DFT results

| crystal | symmetry | method | remark | result |
|---|---|---|---|---|
| LaAlCl6 | Fm-3m | G0W0+BSE | doubtful | binding energy of the lowest direct exciton 1.555 eV; energy of the lowest bright exciton 6.127 eV; refractive index at 589 nm with excitons 1.629 |
| Sc3Ru2Cu | Cmmm | r²SCAN | - | plasma frequency 4.36 eV; rms Fermi velocity 5.34 ×10⁵ m/s; resistivity times mean free path 14.6 ×10⁻¹⁶ Ω m²; lowest plasma frequency 4.03 eV; highest plasma frequency 4.53 eV; resistivity times mean free path along best axis 13.2 ×10⁻¹⁶ Ω m² |